DFT results

r2SCAN + spin-orbit coupling run on CuHg2GaTe4 (I-42m, #121) (remark: The undoped crystal's own electrons and holes change the coefficient by 10 μV/K or more up to 10¹⁹ per cm³ at 300 K, up to 10¹⁹ at 600 K and up to 10²⁰ at 900 K, and the second set's often at heavier doping and lower temperature too. Those values, of which some even have their sign reversed, hang on the gap, and on giving electrons and holes the same relaxation time. r2SCAN usually makes a gap too narrow) finished: electrical conductivity per relaxation time σ/τ of the undoped material at 300 K = 0.33 ×10¹⁸ per Ω m s, electrical conductivity per relaxation time σ/τ of the undoped material at 600 K = 1.1 ×10¹⁸ per Ω m s, electrical conductivity per relaxation time σ/τ of the undoped material at 900 K = 2.0 ×10¹⁸ per Ω m s
r2SCAN + spin-orbit coupling run on ordered Ga0.8Al0.2Sb (R3m, #160) (remark: The undoped crystal's own electrons and holes change the coefficient by 10 μV/K or more up to 10¹⁸ per cm³ at 600 K and up to 10¹⁹ at 900 K, and the second set's often at heavier doping and lower temperature too. Those values, of which some even have their sign reversed, hang on the gap, and on giving electrons and holes the same relaxation time. r2SCAN usually makes a gap too narrow. HSE06 gives these bands a gap of 0.76 eV) finished: undoped electrical conductivity over relaxation time along the a axis at 300 K = 0.00031 ×10¹⁸ per Ω m s, undoped electrical conductivity over relaxation time along the a axis at 600 K = 0.047 ×10¹⁸ per Ω m s, undoped electrical conductivity over relaxation time along the a axis at 900 K = 0.38 ×10¹⁸ per Ω m s, intrinsic c-axis conductivity per unit relaxation time (σ_c/τ) at T = 300 K = 0.00024 ×10¹⁸ per Ω m s, intrinsic c-axis conductivity per unit relaxation time (σ_c/τ) at T = 600 K = 0.030 ×10¹⁸ per Ω m s, intrinsic c-axis conductivity per unit relaxation time (σ_c/τ) at T = 900 K = 0.25 ×10¹⁸ per Ω m s
r2SCAN + spin-orbit coupling run on Sr4ZrN4 (P-1, #2) (remark: The undoped crystal's own electrons and holes change the coefficient by 10 μV/K or more up to 10¹⁸ per cm³ at 900 K, and the second set's often at heavier doping and lower temperature too. Those values hang on the gap, and on giving electrons and holes the same relaxation time. r2SCAN usually makes a gap too narrow. HSE06 gives these bands a gap of 1.76 eV) finished: intrinsic σ/τ along the most conductive axis at 900 K = 0.0045 ×10¹⁸ per Ω m s, undoped σ/τ along the second-best conducting axis at 900 K = 0.0036 ×10¹⁸ per Ω m s, σ/τ (no doping, third principal direction, T = 900 K) = 0.0027 ×10¹⁸ per Ω m s
r2SCAN + spin-orbit coupling run on Cu2SnSeS2 (Cmc21, #36) (remark: The undoped crystal's own electrons and holes change the coefficient by 10 μV/K or more up to 10¹⁹ per cm³ at 300 K, up to 10²⁰ at 600 K and up to 10²⁰ at 900 K, and the second set's often at heavier doping and lower temperature too. Those values, of which some even have their sign reversed, hang on the gap, and on giving electrons and holes the same relaxation time. r2SCAN usually makes a gap too narrow. HSE06 gives these bands a gap of 0.60 eV) finished: intrinsic c-axis conductivity per unit relaxation time (σ_c/τ) at T = 300 K = 0.92 ×10¹⁸ per Ω m s, intrinsic c-axis conductivity per unit relaxation time (σ_c/τ) at T = 600 K = 2.5 ×10¹⁸ per Ω m s, intrinsic c-axis conductivity per unit relaxation time (σ_c/τ) at T = 900 K = 4.7 ×10¹⁸ per Ω m s
r2SCAN + spin-orbit coupling run on AgCu2PS4 (I-42m) finished: undoped electrical conductivity over relaxation time along the a axis at 900 K = 0.00051 ×10¹⁸ per Ω m s, intrinsic c-axis conductivity per unit relaxation time (σ_c/τ) at T = 900 K = 0.00034 ×10¹⁸ per Ω m s
r2SCAN + spin-orbit coupling run on Bi3CuS5 (C2/m, #12) (remark: The undoped crystal's own electrons and holes change the coefficient by 10 μV/K or more up to 10¹⁹ per cm³ at 300 K, up to 10²⁰ at 600 K and up to 10²⁰ at 900 K, and the second set's often at heavier doping and lower temperature too. Those values, of which some even have their sign reversed, hang on the gap, and on giving electrons and holes the same relaxation time. r2SCAN usually makes a gap too narrow. HSE06 gives these bands a gap of 0.38 eV) finished: electrical conductivity per relaxation time σ/τ of the undoped material at 300 K = 0.38 ×10¹⁸ per Ω m s, electrical conductivity per relaxation time σ/τ of the undoped material at 600 K = 2.3 ×10¹⁸ per Ω m s, electrical conductivity per relaxation time σ/τ of the undoped material at 900 K = 5.0 ×10¹⁸ per Ω m s
r2SCAN + spin-orbit coupling run on Hg2Ge2AsP3 (C2) (remark: The undoped crystal's own electrons and holes change the coefficient by 10 μV/K or more up to 10¹⁸ per cm³ at 300 K, up to 10¹⁹ at 600 K and up to 10¹⁹ at 900 K, and the second set's often at heavier doping and lower temperature too. Those values, of which some even have their sign reversed, hang on the gap, and on giving electrons and holes the same relaxation time. r2SCAN usually makes a gap too narrow. HSE06 gives these bands a gap of 0.49 eV) finished: electrical conductivity per relaxation time σ/τ of the undoped material at 300 K = 0.10 ×10¹⁸ per Ω m s, electrical conductivity per relaxation time σ/τ of the undoped material at 600 K = 0.60 ×10¹⁸ per Ω m s, electrical conductivity per relaxation time σ/τ of the undoped material at 900 K = 1.4 ×10¹⁸ per Ω m s
r2SCAN + spin-orbit coupling run on chalcopyrite cadmium tin phosphide (remark: The undoped crystal's own electrons and holes change the coefficient by 10 μV/K or more up to 10¹⁸ per cm³ at 900 K, and the second set's often at heavier doping and lower temperature too. Those values hang on the gap, and on giving electrons and holes the same relaxation time. r2SCAN usually makes a gap too narrow. HSE06 gives these bands a gap of 1.24 eV) finished: electrical conductivity per relaxation time σ/τ of the undoped material at 600 K = 0.00094 ×10¹⁸ per Ω m s, electrical conductivity per relaxation time σ/τ of the undoped material at 900 K = 0.028 ×10¹⁸ per Ω m s
r2SCAN + spin-orbit coupling run on CuCd2InS4 (I-42m, #121) (remark: The undoped crystal's own electrons and holes change the coefficient by 10 μV/K or more up to 10¹⁸ per cm³ at 600 K and up to 10¹⁹ at 900 K, and the second set's often at heavier doping and lower temperature too. Those values, of which some even have their sign reversed, hang on the gap, and on giving electrons and holes the same relaxation time. r2SCAN usually makes a gap too narrow. HSE06 gives these bands a gap of 1.47 eV) finished: undoped electrical conductivity over relaxation time along the a axis at 600 K = 0.020 ×10¹⁸ per Ω m s, undoped electrical conductivity over relaxation time along the a axis at 900 K = 0.25 ×10¹⁸ per Ω m s, intrinsic c-axis conductivity per unit relaxation time (σ_c/τ) at T = 600 K = 0.019 ×10¹⁸ per Ω m s, intrinsic c-axis conductivity per unit relaxation time (σ_c/τ) at T = 900 K = 0.25 ×10¹⁸ per Ω m s
r2SCAN + spin-orbit coupling run on Sn2Te5 (C2/m, #12) (remark: The undoped crystal's own electrons and holes change the coefficient by 10 μV/K or more up to 10¹⁸ per cm³ at 300 K, up to 10¹⁹ at 600 K and up to 10¹⁹ at 900 K, and the second set's often at heavier doping and lower temperature too. Those values hang on the gap, and on giving electrons and holes the same relaxation time. r2SCAN usually makes a gap too narrow. HSE06 gives these bands a gap of 0.32 eV) finished: σ/τ (no doping, third principal direction, T = 300 K) = 0.032 ×10¹⁸ per Ω m s, σ/τ (no doping, third principal direction, T = 600 K) = 0.29 ×10¹⁸ per Ω m s, σ/τ (no doping, third principal direction, T = 900 K) = 0.90 ×10¹⁸ per Ω m s
r2SCAN + spin-orbit coupling run on tin sesquisulfide (P21/m, #11) (remark: The undoped crystal's own electrons and holes change the coefficient by 10 μV/K or more up to 10¹⁸ per cm³ at 600 K and up to 10¹⁹ at 900 K, and the second set's often at heavier doping and lower temperature too. Those values, of which some even have their sign reversed, hang on the gap, and on giving electrons and holes the same relaxation time. r2SCAN usually makes a gap too narrow. HSE06 gives these bands a gap of 0.95 eV) finished: electrical conductivity per relaxation time σ/τ of the undoped material at 600 K = 0.032 ×10¹⁸ per Ω m s, electrical conductivity per relaxation time σ/τ of the undoped material at 900 K = 0.36 ×10¹⁸ per Ω m s
r2SCAN + spin-orbit coupling run on ordered GeSe1.5S0.5 (Cm, #8) finished: intrinsic σ/τ along the most conductive axis at 900 K = 0.0018 ×10¹⁸ per Ω m s, undoped σ/τ along the second-best conducting axis at 900 K = 0.0015 ×10¹⁸ per Ω m s, σ/τ (no doping, third principal direction, T = 900 K) = 0.0015 ×10¹⁸ per Ω m s